Computed values

| formula | symmetry | system | method | remark | result |
|---|---|---|---|---|---|
| BaTm2NiO5 | Pnma | - | r2SCAN+U | - | bulk modulus 150 GPa |
| LiLaSbH | P4/nmm | - | DFT-r2SCAN | - | energy above hull 21 meV/atom; cohesive energy 3.64 eV/atom; density 5.53 g/cm³; formation energy with spin-orbit coupling -1.042 eV/atom |
| BaRu2BP | I4mm | - | DFT-PBEsol | - | calculated band gap 0.0 eV |
| AgTcO4Br | C2/m | - | r2SCAN + SOC | - | valence spin splitting 0.00 meV; valence spin splitting coefficient α 0.00 eV Å; conduction spin splitting 0.00 meV; conduction spin splitting coefficient α 0.00 eV Å |
| Gd0.5La1.5O3 | Ia-3 | random solid solution | DFT-HSE06 | - | calculated band gap 4.9 eV |
| FeRh6Ir | Fm-3m | - | DFT-r2SCAN | - | interband ε2 (0.5 eV) 169; interband ε2 (0.75 eV) 94; interband ε2 (1 eV) 81; interband ε2 (1.25 eV) 66; interband ε2 (1.5 eV) 50; interband ε2 (2 eV) 33 |
| BaEu2PtO5 | P-4b2 | - | DFT-HSE06 | - | electronic permittivity 5.13; refractive index 2.26; birefringence 0.062; reflectance below the gap 0.150; electronic polarisability 18.3 Å³ per formula unit |
| Ti7N6 | R-3 | - | anisotropic Eliashberg theory in r2SCAN | - | superconducting temperature by anisotropic Eliashberg theory in r2SCAN 0.6 K |
| Ca6SnO8 | Fm-3m | O_{i} center | r2SCAN with HSE06 band edges | - | emission width at 300 K (hole capture at charge -1) 0.86 eV |
| SrMgAg2 | P63/mmc | - | DFT-r2SCAN | - | daylight through a 10 nm film 52 %; width of hyperbolic range 0.00 eV; mean interband ε2 from 800 to 2500 nm 26 |
| VMn3Al2C2 | P6_3/mmc | double counting: fixed, bands: pbesol, kelvin: 600 | PBEsol+DMFT at 600 K with a fixed double counting, paramagnetic | - | paramagnet's gap by DMFT 0.0 eV; mass enhancement by DMFT 1.89; electronic heat capacity coefficient γ by DMFT, per formula unit 36.9 mJ/(mol K²); paramagnet's largest lasting local moment along one axis by DMFT 0.77 μB; largest instantaneous local moment along one axis by DMFT 2.07 μB |
| PdPtIn | P2_1/m | - | DFT-r2SCAN | - | states at the Fermi level per eV per atom of its element (Pd 4d) 0.31; states at the Fermi level per eV per atom of its element (Pt 5d) 0.37; states at the Fermi level per eV per atom of its element (In 5s) 0.069; states at the Fermi level per eV per atom of its element (In 5p) 0.30 |
| PbSiH2F8 | C2/m | - | r2SCAN + SOC | - | r2SCAN gap with the coupling 4.87 eV |
| C10H22Cl6Ga2Se2 | P-1 | - | DFT-HSE06 | - | calculated band gap 5.6 eV |
| Cr2TiNbN4 | P2/m | 120° spiral magnetic order | DFT-HSE06 | - | calculated band gap 0.0 eV |
| La2CoCu3Ge4 | P-4m2 | - | DFT-r2SCAN | - | states at the Fermi level 0.39 per eV per atom |
| Pt5Al2O4 (0001) | P-3m1 | - | DFT-r2SCAN | - | work function 4.6 eV |
| Fe10O11 | P-1 | - | r2SCAN+U | - | bulk over shear modulus 2.40; longitudinal sound speed 6.80 km/s; transverse sound speed 3.52 km/s; mean sound speed 3.94 km/s; Debye temperature 539 K; minimum lattice thermal conductivity 1.6 W/(m K) |
| TiGeO4 | P2_1/c | - | DFT-r2SCAN | - | highest phonon frequency 824 cm-1; mean phonon frequency 411 cm-1; Debye temperature of the mean phonon frequency 789 K; widest phonon gap 0 cm-1; zero point energy 76.5 meV/atom; isochoric specific heat at 298 K 0.580 J/(g K) |
| RbBaMnO4 | Pnma | - | r2SCAN+U | - | mean spins with what they induce (Mn) 2 μB |
| Ca2Rh3Bi4 | Fmmm | - | DFT-r2SCAN | - | nearest neighbours (Rh–Bi) 2.70 Å; nearest neighbours (Ca–Ca) 3.30 Å |
| Ag5Ga4Sn | C2/m | 119Sn Mössbauer spectrum | DFT-r2SCAN | - | isomer shift against CaSnO3 or SnO2 (Sn) 2.55 mm/s; quadrupole splitting (Sn) 0.92 mm/s; field gradient Vzz (Sn) -10.4 ×10²¹ V/m²; field gradient's asymmetry (Sn) 0.64 |
| Sc8Rh2Al | Imm2 | - | DFT-r2SCAN | - | states at the Fermi level 0.68 per eV per atom |
| Ca2RhGa7 | P-4m2 | - | DFT-r2SCAN | - | permittivity at 633 nm (ε1) 0.73; permittivity at 633 nm (ε2) 34 |
| Ba2SnSbS5 | Cmc2_1 | - | r2SCAN+rVV10 | - | calculated band gap 0.0 eV |
| RhAuAl2 | Amm2 | - | DFT-r2SCAN | - | field gradient Vzz (Rh) -4.42 ×10²¹ V/m²; field gradient's asymmetry (Rh) 0.63 |
| MgFe3Cr8O16 | P-4m2 | - | r2SCAN+U and HSE06 | signs depend on the cell's orientation | piezoelectric strain coefficient (d15) -1.4 pC/N; piezoelectric strain coefficient (d31) 0.1 pC/N |
| Li2SiO3 | Cmc2_1 | B_{Si} center, 1/6 substitution | LAK | - | net spin moment of the cell 1 μB; largest spin moment on one atom 0.419 μB |
| Ge2SiS4 | P2_1/c | positive charge carriers (holes) | r2SCAN + SOC | - | Seebeck coefficient at 600 K (doping 1e+18 per cm³) 704 μV/K; Seebeck coefficient at 600 K (doping 1e+19 per cm³) 505 μV/K; Seebeck coefficient at 600 K (doping 1e+20 per cm³) 307 μV/K; Seebeck coefficient at 600 K (doping 1e+21 per cm³) 116 μV/K |
| LaSeCl | Pnma | at 300 K | r2SCAN+rVV10 | - | frequency below which heat is carried (50%) 54 cm-1; frequency below which heat is carried (90%) 120 cm-1 |
| SrRuO3 | P6_3mc | - | r2SCAN + SOC | - | orbital moments (spins along c, O) 0.005 μB; orbital moments (spins along a, O) 0.003 μB |
| Au2ZrGa | Fm-3m | - | DFT-r2SCAN | - | states at Fermi level with spin-orbit coupling 0.30 per eV per atom |